{"compound": "TaPtS₅", "space_group": "Cmcm", "method": "r2SCAN+rVV10", "ε′(633 nm)": 7.4, "imaginary part of the dielectric constant at a wavelength of 633 nm": 7.5}
{"compound": "CuPSe₂", "space_group": "Pnma", "method": "r2SCAN meta-GGA", "ε2^inter(0.5 eV)": 8.4, "ε2^inter(0.75 eV)": 4.7, "ε2^inter(1 eV)": 4.7, "ε2^inter(1.25 eV)": 6.8, "ε2^inter(1.5 eV)": 4.2, "ε2^inter(2 eV)": 3.4}
{"compound": "SnS2", "space_group": "R-3m", "system": "+0.8% biaxial strain in the (0001) plane", "method": "r2SCAN+D3(BJ)", "lowest zone-center optical phonon frequency (negative if imaginary) [cm-1]": 23.43}
{"compound": "HfSeBr2", "space_group": "R3m", "method": "GGA-PBEsol", "remark": "doubtful: it relaxed to a cell whose proportions differ from the given one's by over 8%", "heat of formation [eV per atom]": -0.88}
{"compound": "BaAg₂(011)/YVO₄(100) junction", "method": "r2SCAN+rVV10", "remark": "this method failed a lab check: work of separation", "work of separation [J m⁻²]": 0.819}
{"compound": "V₂Co₂Ir₂ZnAl", "space_group": "P4̄m2", "method": "r2SCAN meta-GGA", "abs(m_spin) on Co (SOC) [μ_B]": 1.63}
{"compound": "Rb₂Ge₂O₃", "space_group": "I2₁3", "method": "r2SCAN meta-GGA", "electron density-of-states effective mass [mₑ]": 2.2, "effective density of states for electrons at T = 300 K [cm⁻³]": 8.1e+19, "spacing of the two lowest CBs [eV]": 0.00, "mh* [mₑ]": 0.42, "density of states effective mass of holes [mₑ]": 0.40, "Nv at 300 K [cm⁻³]": 6.4e+18}
{"compound": "LaCuOS(001)/SrCuAs(101̄0) junction", "method": "r2SCAN+rVV10", "work of separation [J m⁻²]": 1.23, "d_min (film–substrate) [Å]": 2.18, "interface dipole [eV]": 1.20}
{"compound": "Cu₂SiTe₃", "space_group": "Cc", "system": "Te-on-Si antisite (Te_Si)", "method": "r2SCAN+rVV10 with HSE06 band edges", "remark": "further charges may be stable", "acceptor ionization energy (0/-) [eV]": 0.52, "(0/-) acceptor level below the conduction band [eV]": 0.35}
{"compound": "SrCa₄Ni₁₈", "space_group": "R3m", "method": "r2SCAN meta-GGA", "bulk modulus B0 [GPa]": 75}
{"compound": "Zr₈N₅", "space_group": "R3̄m", "method": "r2SCAN meta-GGA", "bulk modulus B0 [GPa]": 186}
{"compound": "Ba₂Sc₂O₅", "space_group": "P4/mmm", "system": "calculated at 300 K", "method": "r2SCAN meta-GGA", "phonon frequency at which cumulative κ_lat reaches 50% of the total [cm-1]": 87, "phonon frequency at which cumulative κ_lat reaches 90% of the total [cm-1]": 361}
{"compound": "RhCoPtAl", "space_group": "Pmmm", "system": "spins parallel", "method": "HSE06 hybrid DFT", "remark": "doubtful", "net spin moment [μ_B/atom]": 0.65}
{"compound": "GdSb2", "space_group": "Cmce", "method": "r2SCAN+rVV10", "Gd 5d orbital occupancy per atom": 2.2, "occupied Gd 5d band center relative to the Fermi level [eV]": -2.46, "Gd 4f orbital occupancy per atom": 7.1, "occupied Gd 4f band center relative to the Fermi level [eV]": -5.35, "Sb 5s orbital occupancy per atom": 1.6, "occupied Sb 5s band center relative to the Fermi level [eV]": -9.13}
{"compound": "HfZr5Al3", "space_group": "P63/mcm", "method": "r2SCAN meta-GGA", "450 nm reflectance [%]": 52, "550 nm reflectance [%]": 52, "633 nm reflectance [%]": 49, "650 nm reflectance [%]": 49}
{"compound": "bcc potassium metal", "system": "(001)-plane biaxial strain: +1%", "experimental value": "unstrained K (bcc, Im-3m): band gap 0 eV (a metal, no gap)", "method": "DFT-LDA", "theoretical band gap [eV]": 0.00}
{"compound": "Sn₂(AsO₄)(PO₄)(OH)₂·2H₂O", "space_group": "P1", "method": "r2SCAN meta-GGA", "mass per unit volume [g/cc]": 3.62, "E_hull (compound itself excluded from the hull) [meV per atom]": 25, "cohesive energy of the solid [eV per atom]": 4.28}
{"compound": "Zr₂W₃B₃", "space_group": "P2₁/m", "method": "r2SCAN meta-GGA", "mass per unit volume [g/cc]": 12.14, "E_hull (compound itself excluded from the hull) [meV per atom]": 62, "cohesive energy of the solid [eV per atom]": 7.29, "DOS(EF) [per eV per atom]": 0.26}
{"compound": "Ti₃AlN(100) contact on Rb₂PtS₂(001)", "method": "r2SCAN+rVV10 with HSE06 band edges", "remark": "this method failed a lab check: a barrier's change between two metals on one substrate", "barrier height ΦBn [eV]": 1.84, "barrier height ΦBp [eV]": 0.567}
{"compound": "MgSc2S4", "space_group": "Fd-3m", "method": "r2SCAN meta-GGA", "shear modulus of elasticity [GPa]": 29.3, "tensile modulus [GPa]": 77.7, "Poisson ratio (ν)": 0.33, "mass per unit volume [g/cc]": 2.66, "K [GPa]": 75.6, "A^U": 0.71}
{"compound": "Pd₈Pb₂Bi", "space_group": "C2/m", "method": "GGA-PBEsol", "heat of formation [eV per atom]": -0.22}
{"compound": "La3Ag3Al2", "space_group": "Cm", "method": "r2SCAN meta-GGA", "V/N [A^3/atom]": 24.8}
{"compound": "La₂RhPd₃In₂", "space_group": "P3m1", "method": "r2SCAN meta-GGA", "ε′(633 nm)": -3.3, "imaginary part of the dielectric constant at a wavelength of 633 nm": 11}
{"compound": "yttrium(II) oxide (YO)", "space_group": "Fddd", "method": "r2SCAN meta-GGA", "ε2^inter(0.5 eV)": 16, "ε2^inter(0.75 eV)": 29, "ε2^inter(1 eV)": 17, "ε2^inter(1.25 eV)": 11, "ε2^inter(1.5 eV)": 8.3, "ε2^inter(2 eV)": 4.5}